r2SCAN + spin-orbit coupling predicts that Ti6CrRu5 in Immm has a magnetic anisotropy constant of 0.027 MJ/m³, a magnetic anisotropy energy of 0.029 meV per magnetic atom and a spin magnetisation of 0.09 T.

r2SCAN + spin-orbit coupling gives Y3Co8Zn in R3m a magnetic anisotropy constant of 0.78 MJ/m³, a magnetic anisotropy energy of 0.11 meV per magnetic atom, a magnetic anisotropy field of 2.9 T, a magnetic hardness parameter of 1.46, a bound on the energy product of 91 kJ/m³ and a spin magnetisation of 0.68 T.

r2SCAN + spin-orbit coupling predicts that BiMgIrO6 in P-31c has a magnetic anisotropy constant of 5.92 MJ/m³ and a magnetic anisotropy energy of 4.0 meV per magnetic atom.

r2SCAN + spin-orbit coupling predicts that Fe4Rh2Pd5 in C2/m has a magnetic anisotropy constant of 0.23 MJ/m³, a magnetic anisotropy energy of 0.054 meV per magnetic atom, a magnetic anisotropy field of 0.46 T, a magnetic hardness parameter of 0.43, a bound on the energy product of 284 kJ/m³ and a spin magnetisation of 1.24 T.

r2SCAN + spin-orbit coupling gives MoMn2PtN in P4/mmm a magnetic anisotropy constant of 4.81 MJ/m³ and a magnetic anisotropy energy of 0.97 meV per magnetic atom.

r2SCAN + spin-orbit coupling gives LaMnNiSi2 in I-4m2 a magnetic anisotropy constant of -0.59 MJ/m³, a magnetic anisotropy energy of -0.32 meV per magnetic atom and a spin magnetisation of 0.54 T.

r2SCAN + spin-orbit coupling predicts that TiFe2Co5 in I4/mmm has a magnetic anisotropy constant of -0.68 MJ/m³, a magnetic anisotropy energy of -0.057 meV per magnetic atom and a spin magnetisation of 1.68 T.

r2SCAN + spin-orbit coupling predicts that VNi7As2 in I4/mmm has a magnetic anisotropy constant of 0.13 MJ/m³ and a magnetic anisotropy energy of 0.096 meV per magnetic atom.

r2SCAN + spin-orbit coupling gives MnSn(BO3)2 in R-3 a magnetic anisotropy constant of 0.027 MJ/m³ and a magnetic anisotropy energy of 0.017 meV per magnetic atom.

r2SCAN + spin-orbit coupling predicts that Fe3Se4 in C2/m has a magnetic anisotropy constant of 0.65 MJ/m³ and a magnetic anisotropy energy of 0.19 meV per magnetic atom.

r2SCAN + spin-orbit coupling predicts that CoPt4Cu2 in Cmmm has a magnetic anisotropy constant of 2.00 MJ/m³, a magnetic anisotropy energy of 1.2 meV per magnetic atom, a magnetic anisotropy field of 15 T, a magnetic hardness parameter of 4.68, a bound on the energy product of 23 kJ/m³ and a spin magnetisation of 0.34 T.

r2SCAN + spin-orbit coupling predicts that CoRh in Pmma has a magnetic anisotropy constant of 0.54 MJ/m³, a magnetic anisotropy energy of 0.084 meV per magnetic atom, a magnetic anisotropy field of 1.0 T, a magnetic hardness parameter of 0.61, a bound on the energy product of 357 kJ/m³ and a spin magnetisation of 1.34 T.

r2SCAN + spin-orbit coupling gives CrMn6P4 in P-6m2 a magnetic anisotropy constant of 0.35 MJ/m³, a magnetic anisotropy energy of 0.043 meV per magnetic atom, a magnetic anisotropy field of 0.56 T, a magnetic hardness parameter of 0.42, a bound on the energy product of 448 kJ/m³ and a spin magnetisation of 1.57 T.

r2SCAN + spin-orbit coupling gives BaMn2C2 in I4/mmm a magnetic anisotropy constant of 1.84 MJ/m³ and a magnetic anisotropy energy of 0.44 meV per magnetic atom.

r2SCAN + spin-orbit coupling predicts that Y2Mn2Ge2C in C2/m has a magnetic anisotropy constant of 0.065 MJ/m³ and a magnetic anisotropy energy of 0.025 meV per magnetic atom.

r2SCAN + spin-orbit coupling predicts that V6Ga5 in P63/mmc has a magnetic anisotropy constant of 0.16 MJ/m³ and a magnetic anisotropy energy of 0.051 meV per magnetic atom.

r2SCAN + spin-orbit coupling predicts that MnRh6Pt in P4/mmm has a magnetic anisotropy constant of -0.98 MJ/m³ and a magnetic anisotropy energy of -0.68 meV per magnetic atom.

r2SCAN + spin-orbit coupling predicts that V2Rh3Pt3 in Pmmm has a magnetic anisotropy constant of 1.25 MJ/m³, a magnetic anisotropy energy of 0.44 meV per magnetic atom and a spin magnetisation of 0.11 T.

r2SCAN + spin-orbit coupling predicts that Ni2RuIr2 in Immm has a magnetic anisotropy constant of 2.24 MJ/m³, a magnetic anisotropy energy of 0.45 meV per magnetic atom, a magnetic anisotropy field of 26 T, a magnetic hardness parameter of 7.72, a bound on the energy product of 9 kJ/m³ and a spin magnetisation of 0.22 T.

r2SCAN + spin-orbit coupling gives Y2MnIr3Si4 in P-4m2 a magnetic anisotropy constant of 0.62 MJ/m³ and a magnetic anisotropy energy of 0.65 meV per magnetic atom.

r2SCAN + spin-orbit coupling gives Co5InGa4 in P4/mmm a magnetic anisotropy constant of 0.43 MJ/m³ and a magnetic anisotropy energy of 0.067 meV per magnetic atom.

r2SCAN + spin-orbit coupling gives LaMn2GeP in I4mm a magnetic anisotropy constant of 0.98 MJ/m³ and a magnetic anisotropy energy of 0.29 meV per magnetic atom.

r2SCAN + spin-orbit coupling predicts that V4Cr3Pt in P4/mmm has a magnetic anisotropy constant of -0.76 MJ/m³ and a magnetic anisotropy energy of -0.072 meV per magnetic atom.

r2SCAN + spin-orbit coupling gives VAt2 in P-3m1 a magnetic anisotropy constant of 0.17 MJ/m³ and a magnetic anisotropy energy of 0.11 meV per magnetic atom.